Simulation summary

zincblende beryllium sulfide, +2% [001] uniaxial strain, lateral dimensions fixed
functional: PET-OMat-S (machine-learned potential)
lowest zone-center optical phonon frequency (negative if imaginary): 539.7 cm^-1

Na4PbGe2Te6 (C2)
functional: r2SCAN + spin-orbit coupling
valence-band spin splitting Δ<sub>v</sub>: 100 meV
magnitude of the conduction-band spin splitting: 78 meV

NbRhSi (niobium rhodium silicide) (Pnma, #62), electrons
functional: HSE06 + spin-orbit coupling
thermoelectric power (TEP) at 900 K with doping of 1e+18 per cubic centimetre: 8 μV K⁻¹
thermoelectric power (TEP) at 900 K with doping of 1e+19 per cubic centimetre: 7 μV K⁻¹
thermoelectric power (TEP) at 900 K with doping of 1e+20 per cubic centimetre: 6 μV K⁻¹
thermoelectric power (TEP) at 900 K with doping of 1e+21 per cubic centimetre: -10 μV K⁻¹

BeLiVO4 (I-4)
functional: DFT (PBEsol)
electron effective mass m*: 3.61 mₑ

intermetallic MoRhIr<sub>4</sub> (Cmmm, #65)
functional: DFT (r2SCAN)
electronic density of states N(E<sub>F</sub>) with SO coupling: 0.67 per eV per atom

In<sub>0.875</sub>Ga<sub>0.125</sub>As/Al<sub>0.625</sub>Ga<sub>0.375</sub>As<sub>0.25</sub>Sb<sub>0.75</sub> heterojunction on a (001) In<sub>0.375</sub>Al<sub>0.625</sub>As substrate
functional: HSE06 + spin-orbit coupling
CBM of the second layer relative to the first layer: 1.04 eV
VBM of the first layer relative to the second layer: -0.319 eV
calculated band gap E<sub>g</sub> of the first layer: 0.376 eV
calculated band gap E<sub>g</sub> of the second layer: 1.09 eV

TaVGe (tantalum vanadium germanide) (P4/nmm, #129)
functional: DFT (r2SCAN)
resistivity × MFP, worst axis: 17.8 ×10⁻¹⁶ Ω m²

CaAu4Al (Cmcm)
functional: DFT (r2SCAN)
electronic density of states N(E<sub>F</sub>) with SO coupling: 0.28 per eV per atom

Rb<sub>8</sub>I<sub>4</sub>Br<sub>3</sub>Cl (R-3m, #166)
functional: r2SCAN+rVV10
energy separation between the two highest valence bands: 0.00 eV

Y3Mg2Pd3 (P63/mcm)
functional: DFT (r2SCAN)
real dielectric function ε<sub>1</sub>(633 nm): -7.8
imaginary permittivity ε″ at 633 nm: 16

alpha-gallium nitride, (P<sub>N</sub>–Be<sub>i</sub>) defect complex
functional: DFT (r2SCAN)
remark: the host may rearrange around P_N–Be_i(0)
trap level E<sub>t</sub> − E<sub>v</sub> (0/2+): 2.47 eV

Sn3WO6 (C2/c), (001) surface, ending in O over Sn
functional: r2SCAN+rVV10
direction-averaged surface stress (tensile positive): 0.2 N/m

tristrontium silicate (P4/ncc, #130)
functional: r2SCAN shifted to the HSE06 gap
direct absorption onset at α = 1 μm⁻¹: 5.74 eV
calculated excess of the optical onset over the energy gap: 0.19 eV
direct absorption onset at α = 10 μm⁻¹: 6.82 eV
direct absorption coefficient at 589 nm: 0.00 per μm
ideal PCE at 0.5 μm absorber thickness (direct transitions only): 0.0 %

PtP2O6 (Pmna), Pt vacancy
functional: hybrid DFT (HSE06)
remark: further charges may be stable
trap level E<sub>t</sub> − E<sub>v</sub> (2-/-): 1.06 eV
trap depth E<sub>c</sub> − E<sub>t</sub> (2-/-): 3.33 eV

Ir(001)/PbWO<sub>4</sub>(001) (scheelite structure) interface
functional: r2SCAN+rVV10
remark: this method failed a lab check: a work of adhesion's change between two substrates
ideal work of separation: 1.12 J/m2
metal–substrate work of adhesion W<sub>a</sub> (not exceeding 2σ_metal): 1.12 J/m2
wetting angle θ: 133 degrees

Han purple (I4/mmm, #139)
functional: DFT (r2SCAN)
magnetic moment per atom: 0.0 Bohr magnetons per atom

K2Mo2O5(SeO3)2 (Pnma)
functional: DFT (r2SCAN)
energy separation between the two highest valence bands: 0.00 eV

intermetallic ScMg<sub>2</sub> (I4/mmm, #139)
functional: DFT (r2SCAN)
hyperbolic bandwidth: 0.00 eV
interband ε<sub>2</sub> averaged over 800–2500 nm: 31

Na<sub>3</sub>PmTb<sub>2</sub>Te<sub>6</sub> (sodium promethium terbium telluride) (C2/m, #12)
functional: r2SCAN+rVV10
remark: 4f levels left out
calculated smallest direct gap: 1.99 eV
calculated electronic band gap E<sub>g</sub> with SOC included: 1.10 eV
calculated lowest direct bandgap including spin-orbit interaction: 1.86 eV

Mg2TaN3 (C2/c), electrons
functional: HSE06 + spin-orbit coupling
thermoelectric power (TEP) at room temperature with doping of 1e+18 per cubic centimetre: -501 μV K⁻¹
thermoelectric power (TEP) at room temperature with doping of 1e+19 per cubic centimetre: -305 μV K⁻¹
thermoelectric power (TEP) at room temperature with doping of 1e+20 per cubic centimetre: -129 μV K⁻¹
thermoelectric power (TEP) at room temperature with doping of 1e+21 per cubic centimetre: -35 μV K⁻¹

Cd<sub>0.125</sub>Zn<sub>0.875</sub>O/ZnO heterojunction on a (10−10) Cd<sub>0.125</sub>Zn<sub>0.875</sub>O substrate
functional: HSE06 + spin-orbit coupling
remark: this method failed a lab check: barrier for holes
VBM of the first layer relative to the second layer: 0.0126 eV

SrCd<sub>2</sub>ZnF<sub>8</sub> (strontium cadmium zinc fluoride) (P-1, #2)
functional: DFT (r2SCAN)
conduction-band effective mass at 11° from [111]: 0.50 mₑ
effective mass of electrons in the plane perpendicular to that direction: 0.48 mₑ

Li2CdSiTe4 (P1)
functional: DFT (PBEsol)
directional harmonic mean hole mass ⟨1/m<sub>h</sub>*⟩⁻¹: 0.455 mₑ

Ca2Au3 (P4/mbm)
functional: DFT (r2SCAN)
hyperbolic bandwidth: 0.00 eV
interband ε<sub>2</sub> averaged over 800–2500 nm: 27

Ruddlesden-Popper Ba2ZrO4 (I4/mmm)
functional: DFT (r2SCAN)
V<sub>zz</sub>(Ba): -7.34 ×10²¹ V/m²
asymmetry parameter of the electric field gradient at Ba: 0.00
absolute value of the nuclear quadrupole coupling constant of barium: 41.9 MHz
highest-frequency Ba NQR line: 21.0 MHz
V<sub>zz</sub>(Zr): -1.47 ×10²¹ V/m²
asymmetry parameter of the electric field gradient at Zr: 0.00

SnSb11 (P3m1), Bi substituting for Sn, 1 in 4
functional: DFT (r2SCAN)
cell parameter a: 4.320 Å
cell length c: 23.39 Å
average nearest-neighbor distance at the 6-coordinate dopant site: 3.224 Å
lattice volume change on a per-atom basis: 0.620 %

MgZnS<sub>2</sub> (magnesium zinc sulfide) (Pna2<sub>1</sub>, #33), at 300 kelvin
functional: DFT (r2SCAN)
phonon thermal conductivity along the a axis: 12 W/(m·K)
lattice thermal conductivity κ<sub>l</sub> in the b direction: 13 W/(m·K)
κ<sub>L</sub>,c: 14 W/(m·K)

K4BeP2 (R-3m), Li on Be's site
functional: hybrid DFT (HSE06)
remark: further charges may be stable
trap level E<sub>t</sub> − E<sub>v</sub> (-/0): 0.77 eV
trap depth E<sub>c</sub> − E<sub>t</sub> (-/0): 1.12 eV

ErZnIn (P63/mmc)
functional: DFT (r2SCAN)
density of states at the Fermi level: 0.59 per eV per atom

boron subphosphide (R-3m, #166)
functional: DFT (r2SCAN)
calculated smallest direct gap: 2.75 eV

rosiaite (lead metaantimonate)
functional: DFT (r2SCAN)
mass density: 6.83 g/cm³
E<sub>compound</sub> − E<sub>competing</sub> phases: -84 meV per atom
cohesive energy of the solid: 4.29 eV/atom

ZrSiC<sub>2</sub> (P3m1, #156), under biaxial strain of -0.75% in the (0001) plane
functional: DFT (r2SCAN)
volume: 13 Å³ per atom